Nb2VW2Mo4 (#12) by r²SCAN -> permittivity at 633 nm (ε1) -3.2, permittivity at 633 nm (ε2) 27
ordered Al0.75In0.25Se (#8) by r2SCAN+D3(BJ) -> formation energy -0.77 eV per atom
Zr3CuO (#63), As in dilute solid solution by r²SCAN (remark: it replaces Cu) -> heat of solution at saturation 0.20 eV, change of volume 1.4 Å³ per solute atom
film of MoTe2(0001) [P6_3/mmc] on HfO2(111) [Fm-3m] by r2SCAN+rVV10 -> work of separation 0.498 J/m², shortest distance across 3.43 Å, interface dipole -0.521 eV
Mg2ZrPt9 (#123), substitutional Zn on the Pt site (site 1 of 4), 1 out of 18 by r²SCAN -> density of states within about 0.4 eV of the Fermi level 0.577 states/eV per atom
AgInI4 (#82) by r2SCAN+rVV10 -> hole mass (in the ab plane) 1.3 m_e, hole mass (along c) 1.4 m_e
NdOCl (P4/nmm), interstitial Nd by r2SCAN with HSE06 band edges (remark: 4f levels left out) -> transition level above valence band (0/-1) 5.31 eV, transition level below conduction band (0/-1) 0.75 eV, transition level above valence band (-1/-2) 5.68 eV, transition level below conduction band (-1/-2) 0.39 eV
Mg3GeN (110) surface (#221), half a layer of Mg termination above MgGeN by r²SCAN -> outer atoms move out from slab middle (Mg) -0.44 Å